Computed values

When Rb₃Au₇ (space group Cmmm, orthorhombic) is calculated with HSE06 with spin–orbit coupling, the undoped conductivity over relaxation time (a, 300 K) is 100 ×10¹⁸ per Ω m s, the undoped conductivity over relaxation time (a, 600 K) is 100 ×10¹⁸ per Ω m s, the undoped conductivity over relaxation time (a, 900 K) is 100 ×10¹⁸ per Ω m s, the undoped conductivity over relaxation time (b, 300 K) is 140 ×10¹⁸ per Ω m s, the undoped conductivity over relaxation time (b, 600 K) is 140 ×10¹⁸ per Ω m s and the undoped conductivity over relaxation time (b, 900 K) is 140 ×10¹⁸ per Ω m s.
We ran hybrid DFT (HSE06) on the Ho_{Mg} defect in MgBe₂S₃ (space group Cc, monoclinic) (remark: further charges may be stable; 4f levels left out) and found that its transition level above valence band (+1/0) is 3.64 eV, its transition level below conduction band (+1/0) is 0.47 eV, its transition level above valence band (0/-1) is 4.02 eV and its transition level below conduction band (0/-1) is 0.09 eV.